Computed values

crystal; symmetry; functional; result
rhombohedral Nb1 O12 Yb6; No. 148; MACE-MPA-0 (machine-learned potential); "unit-cell volume (hexagonal axes) 766.3 Å³; number of atoms in the cell 57"
orthorhombic ordered Hf0.5Zr0.5TaSi; No. 42; r2SCAN meta-GGA; "unit-cell volume 413.5 Å³; number of atoms in the cell 24"
Tl2Se; P-3m1; rSCAN; unit-cell volume (3 atoms) 100.1 Å³
orthorhombic Ir1 Pd5 Zn2; No. 65; DFT (PBEsol); "unit-cell volume 226.2 Å³; number of atoms in the cell 16"
rhombohedral Ba1 Si1 Zn2; No. 160; HSE06 hybrid DFT; unit-cell volume (hexagonal axes, 12 atoms) 296.1 Å³
tetragonal Ni4 Pd3 Pt1; No. 139; PET-OMat-S (machine-learned potential); unit-cell volume (Z = 2) 211.3 Å³
Ca2SbPS6; Fm-3m; SevenNet-0 (machine-learned potential); unit-cell volume (40 atoms) 916.0 Å³
rock-salt KF; -; r2SCAN meta-GGA; "unit-cell volume (8 atoms) 150.4 Å³; volume per atom 18.80 Å³"
monoclinic Ba2 Ge3 La2 Si1; No. 8; HSE06 hybrid DFT; "unit-cell volume 477.9 Å³; number of formula units Z 2"
BaYbHf2O6; Pmn21; r2SCAN meta-GGA; "unit-cell volume (Z = 2) 274.0 Å³; volume per atom 13.70 Å³"
tetragonal SrHfO3; -; DFT (PBE); "unit-cell volume 279.8 Å³; number of atoms in the cell 20"
tetragonal S2 Te3 Zn5; No. 119; HSE06 hybrid DFT; "unit-cell volume 502.3 Å³; number of formula units Z 2; volume per atom 25.11 Å³"
orthorhombic La2 Ru1 Zn1; No. 38; r2SCAN meta-GGA; "unit-cell volume (8 atoms) 206.7 Å³; volume per atom 25.84 Å³"
orthorhombic Al1 As2 Ga3 P2; No. 42; vdW-DF2; "unit-cell volume 761.6 Å³; number of formula units Z 4"
tetragonal Gd1 Ni2 P2; No. 139; DFT (PBEsol); "unit-cell volume 138.1 Å³; number of atoms in the cell 10"
hexagonal Ba1 Hg2 Sn2; No. 194; r2SCAN meta-GGA; "unit-cell volume 326.5 Å³; number of atoms in the cell 10"
monoclinic Cd1 Cu2 S1 Si1 Te3; No. 7; HSE06 hybrid DFT; "unit-cell volume (16 atoms) 413.3 Å³; volume per atom 25.83 Å³"
monoclinic Pt1 S6 Sn1 Ti1; No. 8; rVV10; "unit-cell volume 377.0 Å³; number of formula units Z 2; volume per atom 20.94 Å³"
Ni3Sb4; C2/m; WC; "unit-cell volume 260.2 Å³; number of atoms in the cell 14; volume per atom 18.58 Å³"
Au2InGaSe2Te2; C2; SevenNet-l3i5 (machine-learned potential); "unit-cell volume 484.2 Å³; number of formula units Z 2; volume per atom 30.26 Å³"
Cd6Te4SSe; Cm; DFT (PBEsol); "unit-cell volume 752.0 Å³; number of atoms in the cell 24"
rock-salt PbTe; -; r²SCAN+rVV10; "unit-cell volume (8 atoms) 274.7 Å³; volume per atom 34.34 Å³"
trigonal Mn1 Ru1 Sb2; No. 164; r²SCAN+rVV10; "unit-cell volume 79.40 Å³; number of formula units Z 1; volume per atom 19.85 Å³"
tetragonal Gd2 Ge2 Pb1; No. 127; r2SCAN meta-GGA; "unit-cell volume 244.6 Å³; number of formula units Z 2"